According to r2SCAN with HSE06's shift, glassy Bi2O3-PbO-SiO2 (37.2 mol% PbO and 24.8 mol% SiO2, balance Bi2O3) (remark: a learned potential made the glass) has a theoretical band gap energy by the Tauc method of 3.355 eV and a n at 633 nm of 2.224.
According to r2SCAN, Co7Ge (Fm-3m) has a density of states within about 0.2 eV of the Fermi energy of 0.681 states/eV per atom, a degree of spin polarisation around E_F of -47.42 % and a largest atomic spin magnetic moment of 1.861 μ_B.